Simulation summary

HSE06 + SOC run on GaSiTe (space group #166) finished: undoped conductivity over relaxation time (a, 600 K) = 0.00014 ×10¹⁸ per Ω m s, undoped conductivity over relaxation time (a, 900 K) = 0.0087 ×10¹⁸ per Ω m s, undoped conductivity over relaxation time (c, 600 K) = 0.00027 ×10¹⁸ per Ω m s, undoped conductivity over relaxation time (c, 900 K) = 0.015 ×10¹⁸ per Ω m s
r2SCAN + SOC run on ScPSe2S2 (space group #2) finished: undoped conductivity over relaxation time (best conducting, 900 K) = 0.0012 ×10¹⁸ per Ω m s, undoped conductivity over relaxation time (second, 900 K) = 0.00056 ×10¹⁸ per Ω m s, undoped conductivity over relaxation time (third, 900 K) = 0.00012 ×10¹⁸ per Ω m s
HSE06 + SOC run on In4GeSb2Te (space group #121) finished: undoped conductivity over relaxation time (300 K) = 0.0098 ×10¹⁸ per Ω m s, undoped conductivity over relaxation time (600 K) = 0.22 ×10¹⁸ per Ω m s, undoped conductivity over relaxation time (900 K) = 0.71 ×10¹⁸ per Ω m s
HSE06 + SOC run on MoAl5 intermetallic (space group #182) finished: undoped conductivity over relaxation time (300 K) = 330 ×10¹⁸ per Ω m s, undoped conductivity over relaxation time (600 K) = 330 ×10¹⁸ per Ω m s, undoped conductivity over relaxation time (900 K) = 330 ×10¹⁸ per Ω m s
r2SCAN + SOC run on CuInP2Se6 (space group P-31c) (remark: The undoped crystal's own electrons and holes change the coefficient by 10 μV/K or more up to 10¹⁹ per cm³ at 600 K and up to 10²⁰ at 900 K, and the second set's often at heavier doping and lower temperature too. Those values, of which some even have their sign reversed, hang on the gap, and on giving electrons and holes the same relaxation time. r2SCAN usually makes a gap too narrow) finished: undoped conductivity over relaxation time (a, 300 K) = 0.00015 ×10¹⁸ per Ω m s, undoped conductivity over relaxation time (a, 600 K) = 0.079 ×10¹⁸ per Ω m s, undoped conductivity over relaxation time (a, 900 K) = 0.75 ×10¹⁸ per Ω m s, undoped conductivity over relaxation time (c, 300 K) = 7.7e-05 ×10¹⁸ per Ω m s, undoped conductivity over relaxation time (c, 600 K) = 0.041 ×10¹⁸ per Ω m s, undoped conductivity over relaxation time (c, 900 K) = 0.38 ×10¹⁸ per Ω m s
HSE06 + SOC run on BiSiSe3 (space group R-3) finished: undoped conductivity over relaxation time (600 K) = 0.0024 ×10¹⁸ per Ω m s, undoped conductivity over relaxation time (900 K) = 0.046 ×10¹⁸ per Ω m s
r2SCAN + SOC run on strontium lanthanum iodide SrLaI4 (space group #15) (remark: The undoped crystal's own electrons and holes change the coefficient by 10 μV/K or more up to 10²⁰ per cm³ at 300 K, up to 10²⁰ at 600 K and up to 10²⁰ at 900 K, and the second set's often at heavier doping and lower temperature too. Those values hang on the overlap, and on giving electrons and holes the same relaxation time. r2SCAN can close a real gap) finished: undoped conductivity over relaxation time (best conducting, 300 K) = 120 ×10¹⁸ per Ω m s, undoped conductivity over relaxation time (best conducting, 600 K) = 150 ×10¹⁸ per Ω m s, undoped conductivity over relaxation time (best conducting, 900 K) = 160 ×10¹⁸ per Ω m s, undoped conductivity over relaxation time (second, 300 K) = 0.33 ×10¹⁸ per Ω m s, undoped conductivity over relaxation time (second, 600 K) = 0.40 ×10¹⁸ per Ω m s, undoped conductivity over relaxation time (second, 900 K) = 0.48 ×10¹⁸ per Ω m s
r2SCAN + SOC run on palladium gallium phosphide Pd5GaP (space group #123) (remark: The undoped crystal's own electrons and holes change the coefficient by 10 μV/K or more up to 10²⁰ per cm³ at 300 K, up to 10²¹ at 600 K and up to 10²¹ at 900 K, and the second set's often at heavier doping and lower temperature too. Those values, of which some even have their sign reversed, hang on the overlap, and on giving electrons and holes the same relaxation time. r2SCAN can close a real gap) finished: undoped conductivity over relaxation time (a, 300 K) = 170 ×10¹⁸ per Ω m s, undoped conductivity over relaxation time (a, 600 K) = 180 ×10¹⁸ per Ω m s, undoped conductivity over relaxation time (a, 900 K) = 180 ×10¹⁸ per Ω m s, undoped conductivity over relaxation time (c, 300 K) = 250 ×10¹⁸ per Ω m s, undoped conductivity over relaxation time (c, 600 K) = 250 ×10¹⁸ per Ω m s, undoped conductivity over relaxation time (c, 900 K) = 250 ×10¹⁸ per Ω m s
HSE06 + SOC run on SrAg2GeSe2S2 (space group #5) finished: undoped conductivity over relaxation time (best conducting, 600 K) = 8.6e-05 ×10¹⁸ per Ω m s, undoped conductivity over relaxation time (best conducting, 900 K) = 0.0055 ×10¹⁸ per Ω m s, undoped conductivity over relaxation time (second, 600 K) = 6.8e-05 ×10¹⁸ per Ω m s, undoped conductivity over relaxation time (second, 900 K) = 0.0044 ×10¹⁸ per Ω m s, undoped conductivity over relaxation time (third, 600 K) = 3.8e-05 ×10¹⁸ per Ω m s, undoped conductivity over relaxation time (third, 900 K) = 0.0025 ×10¹⁸ per Ω m s
r2SCAN + SOC run on AgAuTeSe3 (space group #11) (remark: The undoped crystal's own electrons and holes change the coefficient by 10 μV/K or more up to 10¹⁹ per cm³ at 300 K, up to 10²⁰ at 600 K and up to 10²⁰ at 900 K, and the second set's often at heavier doping and lower temperature too. Those values hang on the overlap, and on giving electrons and holes the same relaxation time. r2SCAN can close a real gap. HSE06 gives these bands a gap of 0.28 eV) finished: undoped conductivity over relaxation time (best conducting, 300 K) = 2.2 ×10¹⁸ per Ω m s, undoped conductivity over relaxation time (best conducting, 600 K) = 4.8 ×10¹⁸ per Ω m s, undoped conductivity over relaxation time (best conducting, 900 K) = 8.5 ×10¹⁸ per Ω m s, undoped conductivity over relaxation time (second, 300 K) = 1.8 ×10¹⁸ per Ω m s, undoped conductivity over relaxation time (second, 600 K) = 3.9 ×10¹⁸ per Ω m s, undoped conductivity over relaxation time (second, 900 K) = 7.3 ×10¹⁸ per Ω m s
HSE06 + SOC run on sodium aluminum arsenide Na3AlAs2 (space group #72) finished: undoped conductivity over relaxation time (900 K) = 0.00038 ×10¹⁸ per Ω m s
HSE06 + SOC run on mercury beryllium selenide HgBeSe2 (space group #122) finished: undoped conductivity over relaxation time (900 K) = 7.7e-05 ×10¹⁸ per Ω m s
HSE06 + SOC run on AlGeTe3 (space group #162) finished: undoped conductivity over relaxation time (900 K) = 0.0018 ×10¹⁸ per Ω m s
r2SCAN + SOC run on thallium selenide Tl2Se3 (space group #15) (remark: The undoped crystal's own electrons and holes change the coefficient by 10 μV/K or more up to 10¹⁸ per cm³ at 600 K and up to 10¹⁹ at 900 K, and the second set's often at heavier doping and lower temperature too. Those values, of which some even have their sign reversed, hang on the gap, and on giving electrons and holes the same relaxation time. r2SCAN usually makes a gap too narrow. HSE06 gives these bands a gap of 0.97 eV) finished: undoped conductivity over relaxation time (600 K) = 0.0079 ×10¹⁸ per Ω m s, undoped conductivity over relaxation time (900 K) = 0.17 ×10¹⁸ per Ω m s
HSE06 + SOC run on Cd2GeAs4 (space group #62) finished: undoped conductivity over relaxation time (600 K) = 0.0061 ×10¹⁸ per Ω m s, undoped conductivity over relaxation time (900 K) = 0.10 ×10¹⁸ per Ω m s
HSE06 + SOC run on MoAl3 intermetallic (space group #12) finished: undoped conductivity over relaxation time (third, 300 K) = 0.13 ×10¹⁸ per Ω m s, undoped conductivity over relaxation time (third, 600 K) = 0.79 ×10¹⁸ per Ω m s, undoped conductivity over relaxation time (third, 900 K) = 2.0 ×10¹⁸ per Ω m s
r2SCAN + SOC run on strontium sulfide SrS3 (space group #41) finished: undoped conductivity over relaxation time (900 K) = 0.0026 ×10¹⁸ per Ω m s
HSE06 + SOC run on BeZnSi2P4 (space group I-4) finished: undoped conductivity over relaxation time (a, 900 K) = 7e-05 ×10¹⁸ per Ω m s, undoped conductivity over relaxation time (c, 900 K) = 7e-05 ×10¹⁸ per Ω m s
r2SCAN + SOC run on PdSO3 (space group #11) (remark: The undoped crystal's own electrons and holes change the coefficient by 10 μV/K or more up to 10¹⁹ per cm³ at 900 K, and the second set's often at heavier doping and lower temperature too. Those values hang on the gap, and on giving electrons and holes the same relaxation time. r2SCAN usually makes a gap too narrow. HSE06 gives these bands a gap of 2.38 eV) finished: undoped conductivity over relaxation time (600 K) = 0.00051 ×10¹⁸ per Ω m s, undoped conductivity over relaxation time (900 K) = 0.029 ×10¹⁸ per Ω m s
r2SCAN + SOC run on Ba2SrCaSb2O (space group #71) (remark: The undoped crystal's own electrons and holes change the coefficient by 10 μV/K or more up to 10¹⁹ per cm³ at 900 K, and the second set's often at heavier doping and lower temperature too. Those values hang on the gap, and on giving electrons and holes the same relaxation time. r2SCAN usually makes a gap too narrow. HSE06 gives these bands a gap of 0.76 eV) finished: undoped conductivity over relaxation time (300 K) = 2.5e-05 ×10¹⁸ per Ω m s, undoped conductivity over relaxation time (600 K) = 0.015 ×10¹⁸ per Ω m s, undoped conductivity over relaxation time (900 K) = 0.16 ×10¹⁸ per Ω m s
r2SCAN + SOC run on Ge3SeS2 (space group #11) (remark: The undoped crystal's own electrons and holes change the coefficient by 10 μV/K or more up to 10¹⁸ per cm³ at 600 K and up to 10¹⁹ at 900 K, and the second set's often at heavier doping and lower temperature too. Those values, of which some even have their sign reversed, hang on the gap, and on giving electrons and holes the same relaxation time. r2SCAN usually makes a gap too narrow. HSE06 gives these bands a gap of 0.88 eV) finished: undoped conductivity over relaxation time (third, 300 K) = 5.9e-06 ×10¹⁸ per Ω m s, undoped conductivity over relaxation time (third, 600 K) = 0.0054 ×10¹⁸ per Ω m s, undoped conductivity over relaxation time (third, 900 K) = 0.075 ×10¹⁸ per Ω m s
HSE06 + SOC run on GeSb2Se4 (space group #160) finished: undoped conductivity over relaxation time (a, 300 K) = 0.41 ×10¹⁸ per Ω m s, undoped conductivity over relaxation time (a, 600 K) = 1.9 ×10¹⁸ per Ω m s, undoped conductivity over relaxation time (a, 900 K) = 4.4 ×10¹⁸ per Ω m s, undoped conductivity over relaxation time (c, 300 K) = 0.16 ×10¹⁸ per Ω m s, undoped conductivity over relaxation time (c, 600 K) = 0.69 ×10¹⁸ per Ω m s, undoped conductivity over relaxation time (c, 900 K) = 1.7 ×10¹⁸ per Ω m s
r2SCAN + SOC run on BiTeI (space group #156) (remark: The undoped crystal's own electrons and holes change the coefficient by 10 μV/K or more up to 10¹⁹ per cm³ at 600 K and up to 10¹⁹ at 900 K, and the second set's often at heavier doping and lower temperature too. Those values, of which some even have their sign reversed, hang on the gap, and on giving electrons and holes the same relaxation time. r2SCAN usually makes a gap too narrow. HSE06 gives these bands a gap of 0.44 eV) finished: undoped conductivity over relaxation time (300 K) = 0.0021 ×10¹⁸ per Ω m s, undoped conductivity over relaxation time (600 K) = 0.14 ×10¹⁸ per Ω m s, undoped conductivity over relaxation time (900 K) = 0.75 ×10¹⁸ per Ω m s
r2SCAN + SOC run on calcium aluminum silicide CaAl2Si2 (space group #164) (remark: The undoped crystal's own electrons and holes change the coefficient by 10 μV/K or more up to 10²⁰ per cm³ at 300 K, up to 10²⁰ at 600 K and up to 10²¹ at 900 K, and the second set's often at heavier doping and lower temperature too. Those values, of which some even have their sign reversed, hang on the overlap, and on giving electrons and holes the same relaxation time. r2SCAN can close a real gap. HSE06 gives these bands no gap) finished: undoped conductivity over relaxation time (a, 300 K) = 47 ×10¹⁸ per Ω m s, undoped conductivity over relaxation time (a, 600 K) = 54 ×10¹⁸ per Ω m s, undoped conductivity over relaxation time (a, 900 K) = 64 ×10¹⁸ per Ω m s, undoped conductivity over relaxation time (c, 300 K) = 16 ×10¹⁸ per Ω m s, undoped conductivity over relaxation time (c, 600 K) = 21 ×10¹⁸ per Ω m s, undoped conductivity over relaxation time (c, 900 K) = 26 ×10¹⁸ per Ω m s
HSE06 + SOC run on BaLaAuTe2Se (space group Cmcm) finished: undoped conductivity over relaxation time (600 K) = 7.9e-06 ×10¹⁸ per Ω m s, undoped conductivity over relaxation time (900 K) = 0.0012 ×10¹⁸ per Ω m s
HSE06 + SOC run on ZrCuSiAs (space group P4/nmm) finished: undoped conductivity over relaxation time (a, 300 K) = 340 ×10¹⁸ per Ω m s, undoped conductivity over relaxation time (a, 600 K) = 330 ×10¹⁸ per Ω m s, undoped conductivity over relaxation time (a, 900 K) = 320 ×10¹⁸ per Ω m s, undoped conductivity over relaxation time (c, 300 K) = 86 ×10¹⁸ per Ω m s, undoped conductivity over relaxation time (c, 600 K) = 86 ×10¹⁸ per Ω m s, undoped conductivity over relaxation time (c, 900 K) = 88 ×10¹⁸ per Ω m s
r2SCAN + SOC run on sodium neptunium oxide Na5NpO6 (space group #12) (remark: The undoped crystal's own electrons and holes change the coefficient by 10 μV/K or more up to 10¹⁹ per cm³ at 900 K, and the second set's often at heavier doping and lower temperature too. Those values hang on the gap, and on giving electrons and holes the same relaxation time. r2SCAN usually makes a gap too narrow. HSE06 gives these bands a gap of 2.94 eV; The holes are so heavy that they may hop rather than move in bands, which the calculation assumes) finished: undoped conductivity over relaxation time (600 K) = 6.9e-05 ×10¹⁸ per Ω m s, undoped conductivity over relaxation time (900 K) = 0.0032 ×10¹⁸ per Ω m s
r2SCAN + SOC run on bismuth copper sulfide Bi3CuS5 (space group #12) (remark: The undoped crystal's own electrons and holes change the coefficient by 10 μV/K or more up to 10¹⁹ per cm³ at 300 K, up to 10²⁰ at 600 K and up to 10²⁰ at 900 K, and the second set's often at heavier doping and lower temperature too. Those values, of which some even have their sign reversed, hang on the gap, and on giving electrons and holes the same relaxation time. r2SCAN usually makes a gap too narrow. HSE06 gives these bands a gap of 0.38 eV) finished: undoped conductivity over relaxation time (third, 300 K) = 0.14 ×10¹⁸ per Ω m s, undoped conductivity over relaxation time (third, 600 K) = 0.52 ×10¹⁸ per Ω m s, undoped conductivity over relaxation time (third, 900 K) = 0.89 ×10¹⁸ per Ω m s
r2SCAN + SOC run on silver palladium oxide AgPdO2 (space group #10) (remark: The undoped crystal's own electrons and holes change the coefficient by 10 μV/K or more up to 10¹⁸ per cm³ at 300 K, up to 10²⁰ at 600 K and up to 10²¹ at 900 K, and the second set's often at heavier doping and lower temperature too. Those values, of which some even have their sign reversed, hang on the gap, and on giving electrons and holes the same relaxation time. r2SCAN usually makes a gap too narrow. HSE06 gives these bands a gap of 1.23 eV) finished: undoped conductivity over relaxation time (300 K) = 0.035 ×10¹⁸ per Ω m s, undoped conductivity over relaxation time (600 K) = 1.1 ×10¹⁸ per Ω m s, undoped conductivity over relaxation time (900 K) = 4.1 ×10¹⁸ per Ω m s
r2SCAN + SOC run on Sb4Te3Se3 (space group #8) (remark: The undoped crystal's own electrons and holes change the coefficient by 10 μV/K or more up to 10¹⁸ per cm³ at 300 K, up to 10¹⁹ at 600 K and up to 10²⁰ at 900 K, and the second set's often at heavier doping and lower temperature too. Those values hang on the gap, and on giving electrons and holes the same relaxation time. r2SCAN usually makes a gap too narrow. HSE06 gives these bands a gap of 0.06 eV) finished: undoped conductivity over relaxation time (300 K) = 0.29 ×10¹⁸ per Ω m s, undoped conductivity over relaxation time (600 K) = 1.0 ×10¹⁸ per Ω m s, undoped conductivity over relaxation time (900 K) = 2.6 ×10¹⁸ per Ω m s
r2SCAN + SOC run on PtN2 (space group Pa-3) finished: undoped conductivity over relaxation time (900 K) = 0.0013 ×10¹⁸ per Ω m s
r2SCAN + SOC run on platinum lead silicide Pt5PbSi (space group #123) (remark: The undoped crystal's own electrons and holes change the coefficient by 10 μV/K or more up to 10²¹ per cm³ at 300 K, up to 10²¹ at 600 K and up to 10²¹ at 900 K, and the second set's often at heavier doping and lower temperature too. Those values, of which some even have their sign reversed, hang on the overlap, and on giving electrons and holes the same relaxation time. HSE06 gives these bands no gap) finished: undoped conductivity over relaxation time (a, 300 K) = 110 ×10¹⁸ per Ω m s, undoped conductivity over relaxation time (a, 600 K) = 110 ×10¹⁸ per Ω m s, undoped conductivity over relaxation time (a, 900 K) = 110 ×10¹⁸ per Ω m s, undoped conductivity over relaxation time (c, 300 K) = 170 ×10¹⁸ per Ω m s, undoped conductivity over relaxation time (c, 600 K) = 170 ×10¹⁸ per Ω m s, undoped conductivity over relaxation time (c, 900 K) = 170 ×10¹⁸ per Ω m s